Computed values

Calculations on C4H4O5N in P-1 with r²SCAN+rVV10 yield a mean Bader charge (C) of 1.20 e, a mean Bader charge (H) of 0.66 e, a mean Bader charge (O) of -1.23 e and a mean Bader charge (N) of -1.26 e.

Calculations on Y3ZrIr4 in P4/mmm with r²SCAN yield a mean Bader charge (Y) of 1.69 e, a mean Bader charge (Zr) of 1.79 e and a mean Bader charge (Ir) of -1.72 e.

With r²SCAN+rVV10, we obtain for Tl2HgTeSe in P2_1/m a mean Bader charge (Tl) of 0.49 e, a mean Bader charge (Hg) of 0.18 e, a mean Bader charge (Te) of -0.42 e and a mean Bader charge (Se) of -0.75 e.

With r²SCAN+U, we obtain for 1:2 ordered perovskite Ba3CoTa2O9 a mean Bader charge (Ba) of 1.59 e, a mean Bader charge (Co) of 1.44 e, a mean Bader charge (Ta) of 2.94 e and a mean Bader charge (O) of -1.35 e.

With r²SCAN, we obtain for Hf3NiCu2 in Cmmm a mean Bader charge (Hf) of 1.33 e, a mean Bader charge (Ni) of -1.56 e and a mean Bader charge (Cu) of -1.21 e.

With r²SCAN, we obtain for Zr2TaC3 in Pnma a mean Bader charge (Zr) of 1.99 e, a mean Bader charge (Ta) of 2.02 e and a mean Bader charge (C) of -2.00 e.

Calculations on C7H4OCl2 in P21 with r²SCAN+rVV10 yield a mean Bader charge (C) of 0.17 e, a mean Bader charge (H) of 0.10 e, a mean Bader charge (O) of -1.18 e and a mean Bader charge (Cl) of -0.21 e.

Calculations on HfCu5Zn7 in Imm2 with r²SCAN yield a mean Bader charge (Hf) of 1.60 e, a mean Bader charge (Cu) of -0.29 e and a mean Bader charge (Zn) of -0.02 e.

With r²SCAN+rVV10, we obtain for C9H11Cl3N2O5 in P-1 a mean Bader charge (C) of 0.31 e, a mean Bader charge (H) of 0.30 e, a mean Bader charge (O) of -0.95 e, a mean Bader charge (N) of -0.43 e and a mean Bader charge (Cl) of -0.16 e.

Calculations on FeCo2Ni3 in P2_1/m with r²SCAN yield a mean Bader charge (Fe) of 0.32 e, a mean Bader charge (Co) of 0.03 e and a mean Bader charge (Ni) of -0.13 e.

Calculations on Nb6OsPt in Pm-3 with r²SCAN yield a mean Bader charge (Nb) of 0.73 e, a mean Bader charge (Os) of -2.20 e and a mean Bader charge (Pt) of -2.15 e.

Calculations on Fr3TiCl6 in C2/c with r²SCAN+U+rVV10 yield a mean Bader charge (Fr) of 0.89 e, a mean Bader charge (Ti) of 1.94 e and a mean Bader charge (Cl) of -0.77 e.

Calculations on Ba2Sr2Zn3 in R-3m with r²SCAN yield a mean Bader charge (Ba) of 0.93 e, a mean Bader charge (Sr) of 1.19 e and a mean Bader charge (Zn) of -1.42 e.

With r²SCAN, we obtain for La2NiCu3As4 in P-4m2 a mean Bader charge (La) of 1.59 e, a mean Bader charge (Ni) of -0.14 e, a mean Bader charge (Cu) of 0.03 e and a mean Bader charge (As) of -0.78 e.

Calculations on CrGeSe4 in C2/m with r²SCAN+rVV10 yield a mean Bader charge (Cr) of 1.22 e, a mean Bader charge (Ge) of 1.00 e and a mean Bader charge (Se) of -0.56 e.

Calculations on C11H13N5 in P-1 with r²SCAN+rVV10 yield a mean Bader charge (C) of 0.52 e and a mean Bader charge (N) of -1.39 e.

With r²SCAN, we obtain for Y5CuGa4 in P4/mmm a mean Bader charge (Y) of 1.47 e, a mean Bader charge (Cu) of -1.50 e and a mean Bader charge (Ga) of -1.46 e.

Calculations on HfZr2Se6 in P-31m with r²SCAN+rVV10 yield a mean Bader charge (Hf) of 2.08 e, a mean Bader charge (Zr) of 2.03 e and a mean Bader charge (Se) of -1.02 e.

With r²SCAN+rVV10, we obtain for Rb3ThPu2S6 in C2/m a mean Bader charge (Rb) of 0.79 e, a mean Bader charge (Th) of 2.32 e, a mean Bader charge (Pu) of 1.69 e and a mean Bader charge (S) of -1.35 e.

Calculations on Sc6CP3 in P21/c with r²SCAN yield a mean Bader charge (Sc) of 1.51 e, a mean Bader charge (C) of -2.50 e and a mean Bader charge (P) of -2.19 e.

Calculations on YCoSn in Pnma with r²SCAN yield a mean Bader charge (Y) of 1.59 e, a mean Bader charge (Co) of -0.60 e and a mean Bader charge (Sn) of -0.99 e.

Calculations on Sc4Cu3Al in P4/mmm with r²SCAN yield a mean Bader charge (Sc) of 1.46 e, a mean Bader charge (Cu) of -1.48 e and a mean Bader charge (Al) of -1.40 e.

Calculations on CsRb2InAs2 in Ibam with r²SCAN+rVV10 yield a mean Bader charge (Cs) of 0.66 e, a mean Bader charge (Rb) of 0.74 e, a mean Bader charge (In) of 0.63 e and a mean Bader charge (As) of -1.38 e.

Calculations on Heusler LuPd2In in Fm-3m with r²SCAN yield a mean Bader charge (Lu) of 1.69 e, a mean Bader charge (Pd) of -0.98 e and a mean Bader charge (In) of 0.27 e.

With r²SCAN, we obtain for Y2IrIn8 in P4/mmm a mean Bader charge (Y) of 1.47 e, a mean Bader charge (Ir) of -1.37 e and a mean Bader charge (In) of -0.20 e.

With r²SCAN, we obtain for Rh2Al8Ge in C2/m a mean Bader charge (Ge) of -1.81 e.

With r²SCAN, we obtain for HfRuPtZn in F-43m a mean Bader charge (Hf) of 1.77 e, a mean Bader charge (Ru) of -0.74 e, a mean Bader charge (Pt) of -1.41 e and a mean Bader charge (Zn) of 0.38 e.

Calculations on Ca2Pt2InGa3 in Cm with r²SCAN yield a mean Bader charge (Ca) of 1.39 e, a mean Bader charge (Pt) of -1.58 e, a mean Bader charge (In) of 0.11 e and a mean Bader charge (Ga) of 0.08 e.

With r²SCAN, we obtain for Mg8IrSn2 in Immm a mean Bader charge (Mg) of 1.47 e, a mean Bader charge (Ir) of -5.74 e and a mean Bader charge (Sn) of -3.00 e.

Calculations on Nb10Ge6C in P-31m with r²SCAN yield a mean Bader charge (Nb) of 0.93 e, a mean Bader charge (Ge) of -1.24 e and a mean Bader charge (C) of -1.82 e.

With r²SCAN, we obtain for BaNi3S3 in P63/m a mean Bader charge (Ba) of 1.46 e, a mean Bader charge (Ni) of 0.47 e and a mean Bader charge (S) of -0.96 e.

With r²SCAN+rVV10, we obtain for KNb2PS10 in Pca2_1 a mean Bader charge (K) of 0.87 e, a mean Bader charge (Nb) of 1.72 e, a mean Bader charge (P) of 1.70 e and a mean Bader charge (S) of -0.60 e.